| Formula | Symmetry | System | Theory | Remark | Result |
|---|---|---|---|---|---|
| TiTaBi<sub>2</sub> | Cmce, #64 | - | r2SCAN+rVV10 | - | density 10.76 g/cm^3; energy above the lowest-energy combination of other phases 59 meV/atom; cohesive energy E<sub>c</sub> 4.68 eV per atom; density of states at the Fermi energy 0.52 per eV per atom |
| Ta<sub>5</sub>AuC<sub>4</sub> | R-3m, #166 | - | r2SCAN | - | density 15.17 g/cm^3; cohesive energy E<sub>c</sub> 7.97 eV per atom; density of states at the Fermi energy 0.464 per eV per atom |
| BSi2Sb | I-42d | - | r2SCAN | - | density 4.236 g/cm^3; mean nearest-neighbor separation 2.188 Å; unit-cell parameter a 5.340 Å; c-axis length 10.38 Å; mean distance between the antimony site and the 4 closest atoms 2.590 Å |
| glassy Si<sub>0.8</sub>La<sub>0.2</sub>O<sub>1.358</sub>N<sub>0.361</sub> | - | - | r2SCAN+rVV10 | a learned potential made the glass | density 3.395 g/cm^3; Young's modulus 92.393 GPa; avg. CN of cations 4.532; mean bond length 1.909 Å; formation energy relative to the pure elements -2.678 eV per atom |
| amorphous Si75Ba25 oxynitride with 53% N | - | - | r2SCAN+rVV10 | a learned potential made the glass | density 3.612 g/cm^3; Young's modulus 92.720 GPa; avg. CN of cations 4.742; mean bond length 2.129 Å; formation energy relative to the pure elements -2.025 eV per atom |
| IrV<sub>2</sub>O<sub>6</sub> | P4<sub>2</sub>/mnm, #136 | - | r2SCAN | - | density 7.18 g/cm^3; energy above the lowest-energy combination of other phases 31 meV/atom; cohesive energy E<sub>c</sub> 5.78 eV per atom; density of states at the Fermi energy 0.11 per eV per atom |
| LaYRu<sub>4</sub>Si<sub>4</sub> | P4mm, #99 | - | r2SCAN | - | density 7.23 g/cm^3; energy above the lowest-energy combination of other phases 151 meV/atom; cohesive energy E<sub>c</sub> 6.00 eV per atom; density of states at the Fermi energy 0.55 per eV per atom |
| Y<sub>10</sub>B<sub>14</sub>O<sub>3</sub> | P-3m1, #164 | - | r2SCAN | - | density 5.34 g/cm^3; energy above the lowest-energy combination of other phases 31 meV/atom; cohesive energy E<sub>c</sub> 6.23 eV per atom; density of states at the Fermi energy 0.32 per eV per atom |
| amorphous Sn62Zn24Hf14 oxide | - | - | r2SCAN+rVV10 | a learned potential made the glass | density 6.858 g/cm^3; Young's modulus 123.283 GPa; avg. CN of cations 5.599; mean bond length 2.063 Å; formation energy relative to the pure elements -2.009 eV per atom |
| BaInNbO5 | C2/c | - | r2SCAN | elastically unstable | density 5.62 g/cm^3 |
| CrGeAsO | Pmc2<sub>1</sub>, #26 | - | r2SCAN | - | density 5.38 g/cm^3 |
| CsCl-type LaMg | - | - | r2SCAN | - | density 4.30 g/cm^3; energy above the lowest-energy combination of other phases -8 meV/atom; cohesive energy E<sub>c</sub> 2.95 eV per atom |
| Cr<sub>2</sub>RhIr<sub>5</sub> | Amm2, #38 | - | r2SCAN | - | density 17.8 g/cm^3 |
| LaZn3Ti4O12 | Im-3 | - | r2SCAN+U | - | density 5.63 g/cm^3 |
| CsHf<sub>3</sub>Bi<sub>5</sub> | P6/mmm, #191 | - | r2SCAN | - | density 9.25 g/cm^3; energy above the lowest-energy combination of other phases -35 meV/atom; cohesive energy E<sub>c</sub> 3.79 eV per atom; density of states at the Fermi energy 0.47 per eV per atom |
| Zn<sub>2</sub>In<sub>2</sub>Al<sub>3</sub>SbN<sub>8</sub> | P1, #1 | - | r2SCAN+rVV10 | - | density 5.65 g/cm^3; cohesive energy E<sub>c</sub> 4.47 eV per atom |
| Ag<sub>2</sub>MgGeS<sub>4</sub> | Pc, #7 | - | r2SCAN | - | density 4.08 g/cm^3; energy above the lowest-energy combination of other phases 0 meV/atom; cohesive energy E<sub>c</sub> 3.55 eV per atom |
| BaCuScTe<sub>3</sub> | Cmcm, #63 | - | r2SCAN+rVV10 | - | density 6.01 g/cm^3; energy above the lowest-energy combination of other phases -28 meV/atom; cohesive energy E<sub>c</sub> 4.38 eV per atom |
| amorphous Co63B27W10 | - | - | r2SCAN | a learned potential made the glass | density 9.89 g/cm^3 |
| melt-quenched amorphous Mo<sub>67</sub>Si<sub>33</sub> | - | - | r2SCAN | a learned potential made the glass | density 8.203 g/cm^3; ⟨CN⟩ 12.327; mean bond length 2.790 Å; formation energy relative to the pure elements -0.077 eV per atom |
| CsCuHfSe<sub>3</sub> | Cmcm, #63 | - | r2SCAN | - | density 6.33 g/cm^3; energy above the lowest-energy combination of other phases -19 meV/atom; cohesive energy E<sub>c</sub> 4.40 eV per atom |
| WSTe | P-6m2, #187 | - | r2SCAN+D3(BJ) | - | density 8.900 g/cm^3; mean nearest-neighbor separation 2.569 Å; unit-cell parameter a 3.333 Å; c-axis length 13.32 Å; mean distance between the tungsten site and the 6 closest atoms 2.569 Å |
| glassy Ge<sub>20</sub>As<sub>19</sub>Te<sub>61</sub> | - | - | r2SCAN+rVV10 | a learned potential made the glass | density 5.38 g/cm^3 |
| Mn<sub>2</sub>BeSi<sub>3</sub> | I4<sub>1</sub>md, #109 | - | r2SCAN | - | density 5.35 g/cm^3; energy above the lowest-energy combination of other phases -20 meV/atom; cohesive energy E<sub>c</sub> 4.32 eV per atom |
| K<sub>2</sub>NaCr<sub>3</sub>H<sub>12</sub> | Pmna, #53 | - | r2SCAN | - | density 2.20 g/cm^3; cohesive energy E<sub>c</sub> 2.45 eV per atom |
| amorphous Si38As29Se33 | - | - | r2SCAN+rVV10 | a learned potential made the glass | density 3.58 g/cm^3 |
| Ru<sub>5</sub>Rh<sub>4</sub> | R-3m, #166 | - | r2SCAN+rVV10 | - | density 12.53 g/cm^3; energy above the lowest-energy combination of other phases 17 meV/atom; cohesive energy E<sub>c</sub> 6.29 eV per atom; density of states at the Fermi energy 1.01 per eV per atom |
| Nb<sub>2</sub>NiPtGe<sub>2</sub> | Pmc2<sub>1</sub>, #26 | 1 + 1 superlattice | r2SCAN | - | density 10.73 g/cm^3; mean nearest-neighbor separation 2.479 Å; unit-cell parameter a 3.801 Å; b-axis lattice constant 7.394 Å; c-axis length 6.441 Å; mean bond length at the Ni site for 4-fold coordination 2.382 Å |
| Hg8S3Se5 | R3m | - | r2SCAN | - | density 7.712 g/cm^3; mean nearest-neighbor separation 2.618 Å; unit-cell parameter a 4.302 Å; c-axis length 84.44 Å; mean distance between the mercury site and the 4 closest atoms 2.637 Å |
| BaPdTe | I4<sub>1</sub>md, #109 | - | r2SCAN | - | density 6.947 g/cm^3; mean nearest-neighbor separation 2.987 Å; unit-cell parameter a 4.660 Å; c-axis length 16.35 Å; mean distance between the barium site and the 12 closest atoms 3.572 Å |
| Ba<sub>2</sub>Pd | I4/mmm, #139 | - | r2SCAN | - | density 5.238 g/cm^3; mean nearest-neighbor separation 3.346 Å; unit-cell parameter a 3.951 Å; c-axis length 15.48 Å; mean distance between the barium site and the 9 closest atoms 3.652 Å |
| amorphous Hf30Zr25Ti23Al22 oxide | - | - | r2SCAN+rVV10 | a learned potential made the glass | density 5.98 g/cm^3 |